AgAuCuZn in Pmmm (on the lattice of RhAuCuZn) was studied in rMS-RPBEl, where its density of states within about 0.2 eV of the Fermi level equals 0.278 states/eV per atom and its mean Fermi velocity equals 9.893 10⁵ m/s. tetragonal LiRh4In3 in #139 was studied in DFT (r2SCAN), where its absorption of a small sphere in water (400 to 700 nm) equals 19 μm²/μm³ and its absorption of a small sphere in water (700 to 1350 nm) equals 6.7 μm²/μm³.